With r2SCAN, we obtain for Cu6GaGe (P-6m2) a bulk modulus of 146 GPa.
With r2SCAN, we obtain for WMoSiGe3 (Cm) (-0.5% uniaxial strain along [100]) a lowest ω_opt(Γ) (< 0 if imaginary) of 126.3 cm⁻¹.